Simulation summary

r²SCAN+U predicts that cubic ScMoF6 [#225] has a paramagnetic Curie temperature θp of -15 K.
HISS+SOC gives the (010) surface of Na2PtS2 [Immm] (6.6 Å film) a CBM depth below vacuum of 2.74 eV.
DFT-LDA predicts that tetragonal CaLaSe2 [#123] has a lowest q = 0 optical phonon frequency ν_opt (minus sign if imaginary) of 81.13 cm^-1.
hybrid DFT (HSE06) gives Rb5LiSb2 [P63/mmc] a calculated E_gap of 0.79 eV.
DFT (r2SCAN) predicts that Ba5Ag2Au [C2/c] has a number of electrons in occupied 5p states per Ba atom of 6.0, a centre of gravity of the occupied Ba 5p states with respect to the Fermi energy of -14.64 eV, a number of electrons in occupied 4d states per Ag atom of 9.9, a centre of gravity of the occupied Ag 4d states with respect to the Fermi energy of -4.90 eV, a number of electrons in occupied 5d states per Au atom of 9.8 and a centre of gravity of the occupied Au 5d states with respect to the Fermi energy of -5.00 eV.
DFT (r2SCAN) predicts that monoclinic InGa3AsSb3 [#8] (at 1.5 GPa) has a volume of 22.8 Å³ per atom.
r²SCAN+rVV10 gives monoclinic C18H12N2S2 [#5] a formation energy of 0.07 eV atom⁻¹.
DFT (r2SCAN) gives hexagonal BiPO4 [#152] a convex hull distance ΔE_hull of 10 meV/atom, an E_coh per atom of 4.92 eV atom⁻¹, a volumetric mass density of 5.51 g/cc and an E_form (SOC) of -1.986 eV atom⁻¹. As measured, BiPO4 (P3121) has a density of 5.534 g/cm³ (ximengite, X-ray). As measured, BiPO4 (monoclinic, P21/c) has a formation enthalpy of -1173 kJ/mol, or -2.026 eV/atom.
DFT (r2SCAN) predicts that tetragonal Ti2MoTc3 [#123] has an ε1 at 633 nm of -2.5 and an imaginary part of the dielectric function at 633 nm of 33.
DFT (r2SCAN) gives RhZn3 [Pm-3m] an orbital-resolved DOS at EF for Rh 4d (eV⁻¹ per Rh atom) of 0.72 and an orbital-resolved DOS at EF for Zn 3d (eV⁻¹ per Zn atom) of 0.016.
r²SCAN+rVV10 gives cubic Laves phase TaBe2 a formation energy of -0.21 eV atom⁻¹.
r²SCAN+rVV10 predicts that the hafnium(10-10) [P63/mmc]/barium orthotitanate (010) [P21/c] interface (remark: this method failed a lab check: work of separation) has a work of separation W_sep of 1.25 J/m2.
r²SCAN+rVV10 predicts that La2Bi7O14 [P1] has a density of states effective mass of holes of 4.9 m0, a NV (300 K) of 2.7e+20 cm^-3 and an energy offset ΔE to the next same-spin valence band of 0.25 eV.
DFT (r2SCAN) predicts that Y2NiAu3Ga4 [P-4m2] has an interband part of Im ε(ω) at a photon energy of 0.5 eV of 63, an interband part of Im ε(ω) at a photon energy of 0.75 eV of 35, an interband part of Im ε(ω) at a photon energy of 1 eV of 23, an interband part of Im ε(ω) at a photon energy of 1.25 eV of 18, an interband part of Im ε(ω) at a photon energy of 1.5 eV of 18 and an interband part of Im ε(ω) at a photon energy of 2 eV of 14.
r²SCAN+rVV10 gives a-Ge18Sb26Se56 (remark: a learned potential made the glass; its conductivities tend to be high) a minimum thermal conductivity κ_min at room temperature from the Cahill model of 0.28 W/m·K, a Cahill minimum lattice thermal conductivity κ_min at high temperature of 0.28 W/m·K, a longitudinal acoustic velocity of 2.34 km/s and a shear wave velocity of 1.27 km/s.
DFT (r2SCAN) gives monoclinic K3Zr(SO4)F5·H2O [#14] a band gap Eg neglecting spin-orbit coupling (r2SCAN) of 5.99 eV.
r²SCAN+rVV10 predicts that triclinic C24H30N4NiO2 [#2] has a convex hull distance ΔE_hull of 182 meV/atom, an E_coh per atom of 4.76 eV atom⁻¹ and a volumetric mass density of 1.42 g/cc.
DFT (r2SCAN) gives orthorhombic Na4(AsO4)(OH) [#62] an a-axis hole effective mass of 18 m0 and a b-axis hole effective mass of 22 m0.
DFT (r2SCAN) predicts that cubic WMoCr2 [#225] has an orbital-resolved DOS at EF for W 5d (eV⁻¹ per W atom) of 0.24, an orbital-resolved DOS at EF for Mo 4d (eV⁻¹ per Mo atom) of 0.31 and an orbital-resolved DOS at EF for Cr 3d (eV⁻¹ per Cr atom) of 0.57.
DFT (PBEsol) predicts that Y2InGaC2O2 [P3m1] (2 + 2 superlattice) has a volume of 14.4 Å³ per atom.
DFT (r2SCAN) predicts that monoclinic LaGaGe [#9] has a volume of 23.4 Å³ per atom.
r²SCAN+U predicts that RbNa2UCl6 [R3] has a shortest Na–Cl distance of 2.75 Å, a shortest U–Cl distance of 2.78 Å and a shortest Rb–Cl distance of 3.19 Å.
DFT (r2SCAN) gives CoNiRhPt [I-4m2] a formation energy of -0.10 eV atom⁻¹.
hybrid DFT (HSE06) predicts that tetragonal RbKAu4P2 [#119] has a calculated E_gap of 0.96 eV.
r²SCAN+rVV10 gives triclinic CuCdCl4·4H2O [#2] a constant-volume specific heat (Cv, 298 K) of 0.705 J/(g K).
HSE06+D3 predicts that rhombohedral CaMgBiBr [#166] has a calculated E_gap of 1.96 eV.
SCAN+rVV10 predicts that Sb substituting for Pb in alpha-PbO2 [Pbcn] (1 in 8) (remark: doubtful: it includes the strain energy of another functional's geometry) has a ΔE_sub of -2.93 eV.
hybrid DFT (HSE06) gives the (11-20) surface of LiCrSe2 [R-3m] (14.6 Å film) a VBM depth below vacuum of 5.42 eV.
hybrid DFT (HSE06) predicts that monoclinic Ca2ScUO6 [#14] has a max abs(m) in U atomic spheres of 0.87 μB.
r²SCAN+rVV10 predicts that monoclinic Rb3TlPa2Se6 [#12] has a maximum sphere-projected spin moment of 0.95 μB.
DFT (PBEsol) predicts that tetragonal Mg4PdAg [#123] (remark: without LO-TO splitting) has a highest Γ-point phonon frequency of 291 cm^-1.
vdW-DF2 predicts that tetragonal Ni12In3Sn [#123] (remark: doubtful: it includes the strain energy of another functional's geometry) has a formation energy of 0.10 eV atom⁻¹.